Calculated properties

## amorphous IGZO (Ga:In:Zn = 40:32:28)
r2SCAN+rVV10 results
remark: a learned potential made the glass
S_vib at room temperature: 2.61 k_B per atom
zero-point vibrational energy: 63.8 meV/atom

## intermetallic Ca5MgAg6 in Immm
DFT (r2SCAN) results
E_above_hull: 40 meV/atom
cohesive energy per atom: 2.70 eV per atom
electronic DOS g(EF): 0.59 per eV per atom
unrenormalised electronic heat capacity coefficient: 16.8 mJ/(mol K²)
mass density: 5.05 g cm⁻³

## ZrRhPdCu in F-43m
DFT (r2SCAN) results
E_above_hull: 94 meV/atom
cohesive energy per atom: 5.35 eV per atom
electronic DOS g(EF): 0.44 per eV per atom
unrenormalised electronic heat capacity coefficient: 4.12 mJ/(mol K²)
mass density: 9.85 g cm⁻³

## Au3In with 2 of 6 In atoms replaced by Sn
DFT (r2SCAN) results
excess volume relative to the pure elements: -6.25 %
ΔfH: -0.1048 eV/atom
reaction energy for formation from competing phases: 0.0225 eV/atom

## lithium barium beryllium oxide (Li2BaBe4O6) in P4/ncc
DFT (r2SCAN) results
lattice vibrational entropy at 50 K: 8 J/(mol K)
lattice vibrational entropy at 100 K: 32 J/(mol K)
lattice vibrational entropy at 200 K: 99 J/(mol K)
lattice vibrational entropy at 298 K: 169 J/(mol K)
lattice vibrational entropy at 600 K: 343 J/(mol K)
lattice vibrational entropy at 1000 K: 495 J/(mol K)

## nickel germanide (NiGe) in Pm-3m
PBEsol+DMFT results
linear specific heat coefficient γ: 2.574 mJ/(mol K²)

## Cs3Pb2(CO3)3I in C2/m
DFT (r2SCAN) results
molar heat capacity at constant volume at 50 K: 157 J/(mol K)
molar heat capacity at constant volume at 100 K: 232 J/(mol K)
molar heat capacity at constant volume at 200 K: 288 J/(mol K)
molar heat capacity at constant volume at 298 K: 322 J/(mol K)
molar heat capacity at constant volume at 600 K: 389 J/(mol K)
molar heat capacity at constant volume at 1000 K: 423 J/(mol K)

## Ba6O5F in C2/m
DFT (r2SCAN) results
molar heat capacity at constant volume at 50 K: 98 J/(mol K)
molar heat capacity at constant volume at 100 K: 197 J/(mol K)
molar heat capacity at constant volume at 200 K: 264 J/(mol K)
molar heat capacity at constant volume at 298 K: 282 J/(mol K)
molar heat capacity at constant volume at 600 K: 295 J/(mol K)
molar heat capacity at constant volume at 1000 K: 298 J/(mol K)

## amorphous ITZO (Sn:Zn:In = 63:26:11)
r2SCAN+rVV10 results
remark: a learned potential made the glass
S_vib at room temperature: 2.50 k_B per atom
zero-point vibrational energy: 65.7 meV/atom

## La4N3F in Cmmm
r2SCAN+rVV10, harmonic, at constant volume results
constant-volume heat capacity at 298 K (r2SCAN, harmonic approximation): 182.4 J/(mol K)

## YCuGe in P63/mmc
DFT (r2SCAN) results
E_above_hull: 0.0 meV/atom
cohesive energy per atom: 4.73 eV per atom
electronic DOS g(EF): 0.31 per eV per atom
unrenormalised electronic heat capacity coefficient: 2.19 mJ/(mol K²)
mass density: 6.51 g cm⁻³

## intermetallic Ti4WBi2 in I4/mcm
DFT (r2SCAN) results
E_above_hull: 73 meV/atom
cohesive energy per atom: 4.61 eV per atom
electronic DOS g(EF): 0.38 per eV per atom
unrenormalised electronic heat capacity coefficient: 6.30 mJ/(mol K²)
mass density: 8.93 g cm⁻³
energy of formation including the spin-orbit interaction: -0.121 eV per atom

## intermetallic In2Ga4Al in Cmmm
DFT (r2SCAN) results
E_above_hull: 109 meV/atom
cohesive energy per atom: 2.71 eV per atom
electronic DOS g(EF): 0.39 per eV per atom
unrenormalised electronic heat capacity coefficient: 6.51 mJ/(mol K²)
mass density: 6.32 g cm⁻³

## tungsten iron boride (W2FeB2) in Immm
PET-OMAD-S (machine-learned potential) results
lowest ω_opt(Γ) (< 0 if imaginary): 172.3 cm-1
average linear CTE at room temperature: 5.930 ppm/°C
Grüneisen parameter at room temperature: 1.786
constant-pressure heat capacity at room temperature: 99.05 J/(mol K)
absolute entropy at 298.15 K: 103.30 J/(mol K)

## Cs3GdSb2O6 in P-3m1
DFT (r2SCAN) results
molar heat capacity at constant volume at 50 K: 96 J/(mol K)
molar heat capacity at constant volume at 100 K: 170 J/(mol K)
molar heat capacity at constant volume at 200 K: 233 J/(mol K)
molar heat capacity at constant volume at 298 K: 259 J/(mol K)
molar heat capacity at constant volume at 600 K: 287 J/(mol K)
molar heat capacity at constant volume at 1000 K: 294 J/(mol K)

## KMoO2(AsO4) in Pnma
DFT (r2SCAN) results
lattice vibrational entropy at 50 K: 17.1 J/(mol K)
lattice vibrational entropy at 100 K: 55.8 J/(mol K)
lattice vibrational entropy at 200 K: 129.6 J/(mol K)
lattice vibrational entropy at 298 K: 189.9 J/(mol K)
lattice vibrational entropy at 600 K: 320.4 J/(mol K)
lattice vibrational entropy at 1000 K: 428.4 J/(mol K)